La3GaO6 (Cmc21) by DFT (r2SCAN) → shear modulus of elasticity 47 GPa, Young's modulus of elasticity 125 GPa
orthorhombic Al₂Cu₂NbTa (No. 38) by DFT (r2SCAN) → shear modulus of elasticity 107 GPa, Young's modulus of elasticity 267 GPa, Poisson's ratio σ 0.25, density 8.72 g/cm^3, incompressibility K 177 GPa, universal anisotropy 0.01
KH7C3O3 (C2/m) by r²SCAN+rVV10 → shear modulus of elasticity 8.3 GPa, Young's modulus of elasticity 22.5 GPa, Poisson's ratio σ 0.36, density 1.81 g/cm^3, incompressibility K 22.4 GPa, universal anisotropy 20
tetragonal MnCa₂F₆ (No. 139) by r²SCAN+U → shear modulus of elasticity 27 GPa, Young's modulus of elasticity 74 GPa
rhombohedral TaScMn₂O₆ (No. 146) by r²SCAN+U → shear modulus of elasticity 59 GPa, Young's modulus of elasticity 158 GPa
triclinic C₁₆H₂₀CuMo₆N₆O₂₂ (No. 2) by r²SCAN+rVV10 → shear modulus of elasticity 15.4 GPa, Young's modulus of elasticity 39.7 GPa, Poisson's ratio σ 0.29, density 2.94 g/cm^3, incompressibility K 25.1 GPa, universal anisotropy 2.9
GdMo16O44 (P1) by r²SCAN+U → shear modulus of elasticity 27.9 GPa, Young's modulus of elasticity 66.5 GPa, Poisson's ratio σ 0.19, density 4.17 g/cm^3, incompressibility K 33.4 GPa, universal anisotropy 0.61
cubic InLiSe₂ (No. 227) by DFT (r2SCAN) → shear modulus of elasticity 32 GPa, Young's modulus of elasticity 78 GPa